Crystal, Functional, Areal energy density of the interface [J/m2]
interface between Hf and SiGe (001), DFT-r2SCAN, -1.05
InP3 on 6H-SiC(000-1), DFT-r2SCAN, 1.47
"interface between Mo₅Si₃ and Si (111), with segregated Hf", DFT-r2SCAN, 0.89
interface between Re and β-Ga₂O₃ (001), DFT-r2SCAN, 2.46